orthorhombic Au$_{3}$Sc (Pmmn) by G0W0 from r2SCAN -> hot-electron lifetime at 2 eV (G0W0) 7.0 fs, mean free path for inelastic scattering of 2 eV electrons at the G0W0 level 1.3 nm, mean free path for inelastic scattering of 5 eV electrons at the G0W0 level 0.6 nm, inelastic lifetime τ of 2 eV holes in the G0W0 approximation 9.6 fs, inelastic scattering length of holes at 2 eV in the G0W0 approximation 5.1 nm